crystal, space group, case, method, result
AlPS₄, I4̄, -, LDA, lowest q = 0 optical phonon frequency ν_opt (minus sign if imaginary) 111.3 cm^-1
IrRh2Zn, Cmmm, -, HSE06, lowest q = 0 optical phonon frequency ν_opt (minus sign if imaginary) 68.07 cm^-1
Cu3Au-type VIr₃, -, "+3% [001] uniaxial strain, lateral dimensions fixed", SevenNet-l3i5 (machine-learned potential), lowest q = 0 optical phonon frequency ν_opt (minus sign if imaginary) 70.97 cm^-1
CsGeSbCl₆, P312, lattice fixed to that of CsGeSbBr₆, PBEsol, lowest q = 0 optical phonon frequency ν_opt (minus sign if imaginary) -113.6 cm^-1; average high-frequency dielectric constant 3.086; directionally averaged long-wavelength refractive index 1.757; refractive index difference n_e − n_o -0.270